| crystal | symmetry | system | theory | remark | result |
|---|---|---|---|---|---|
| BaMgZnV2O8 | Iba2, orthorhombic | - | DFT-r2SCAN | - | modulus of the magnesium nuclear quadrupole coupling e²Qq/h 4.14 MHz; max. NQR freq. (Mg) 1.18 MHz; EFG V_zz (Zn) -2.43 ×10²¹ V/m²; η_Q(Zn) 0.50; modulus of the zinc nuclear quadrupole coupling e²Qq/h 7.18 MHz; max. NQR freq. (Zn) 2.06 MHz |
| Sr2Rh3IrSn4 | P-4m2, tetragonal | - | DFT-r2SCAN | - | number of electrons in occupied 5p states per Sn atom 2.8; DOS-weighted average of E − E_F over occupied Sn 5p states -3.17 eV |
| Ca5GeSe6 | C2/m, monoclinic | conduction electrons | r2SCAN + spin-orbit coupling | - | Seebeck coefficient S at T = 300 K and doping concentration 1e+18 cm⁻³ -502 μV K⁻¹; Seebeck coefficient S at T = 300 K and doping concentration 1e+19 cm⁻³ -306 μV K⁻¹; Seebeck coefficient S at T = 300 K and doping concentration 1e+20 cm⁻³ -130 μV K⁻¹; Seebeck coefficient S at T = 300 K and doping concentration 1e+21 cm⁻³ -30 μV K⁻¹ |
| Ni3Cu7 | C2/m | - | DFT-r2SCAN | - | theoretical VBM–CBM gap 0.00 eV |
| RbCdInI4 | P2_1/m, monoclinic | - | r2SCAN+rVV10 | - | EFG V_zz (Rb) -1.99 ×10²¹ V/m²; η_Q(Rb) 0.57; modulus of the rubidium nuclear quadrupole coupling e²Qq/h 6.42 MHz; max. NQR freq. (Rb) 3.38 MHz; EFG V_zz (Cd) 3.57 ×10²¹ V/m²; η_Q(Cd) 0.58 |
| ErFe4Al8 | I4/mmm | - | DFT-r2SCAN | - | number of electrons in occupied 5d states per Er atom 2.5; DOS-weighted average of E − E_F over occupied Er 5d states -2.62 eV; number of electrons in occupied 3d states per Fe atom 6.9; DOS-weighted average of E − E_F over occupied Fe 3d states -2.28 eV; number of electrons in occupied 3p states per Al atom 2.3; DOS-weighted average of E − E_F over occupied Al 3p states -3.85 eV |
| CuTiO3 | P-1, triclinic | at a temperature of 300 K | DFT-r2SCAN | - | intragrain lattice thermal conductivity along a for a grain size of 100 nm 6.4 W/(m K); b-axis κ_ph within one 100 nm crystallite 6.4 W/(m K); κ_L along c in a single 100 nm grain 6.6 W/(m K) |
| AgZnIn4 | P4/nbm, tetragonal | - | r2SCAN, for the best-conducting or the mean polarisation | - | lowest plasmon energy (best-conducting or mean polarization) 10.97 eV |
| PbSb2O6 (11-20) [P-31m] on a MoTe2 (0001) [P6_3/mmc] substrate | - | - | r2SCAN+rVV10 | - | work of separation W_sep 0.335 J/m²; shortest nearest-neighbour distance across the interface 3.15 Å; interface dipole Δ 0.388 eV |
| ScZr2InN | P4/mmm, tetragonal | neutral vacant In site, pure-element reservoirs, 30-atom supercell | TM | doubtful: it includes the strain energy of another functional's geometry | formation energy E_f 3.58 eV |
| SrCuCoF6 | C2, monoclinic | - | r2SCAN+U | - | energy offset ΔE to the next same-spin valence band 0.19 eV |
| LaPdAuSn2 | I-4m2, tetragonal | - | DFT-r2SCAN | - | DOS at E_F 0.38 per eV per atom |
| TbAg(C2O4)(SO4)·H2O | C2/m, monoclinic | - | r2SCAN+rVV10 | - | EFG V_zz (Ag) 9.39 ×10²¹ V/m²; η_Q(Ag) 0.75; EFG V_zz (S) -1.60 ×10²¹ V/m²; η_Q(S) 0.13; modulus of the sulfur nuclear quadrupole coupling e²Qq/h 2.68 MHz; max. NQR freq. (S) 1.34 MHz |
| In7PAs6 | R3m, rhombohedral | uniaxially strained by -1% along [11-20] | DFT-PBEsol | - | lowest zone-center optical phonon frequency (negative if imaginary) 24.39 1/cm |
| YMnCl6 | C2, monoclinic | - | r2SCAN+U+rVV10 | - | μ_0M_s 0.22 T |
| layered hexagonal MgMoN2 | - | - | DFT-r2SCAN | - | √⟨u²⟩ per Cartesian component for Mg at 0 K 0.046 Å; √⟨u²⟩ per Cartesian component for Mo at 0 K 0.026 Å; √⟨u²⟩ per Cartesian component for N at 0 K 0.047 Å |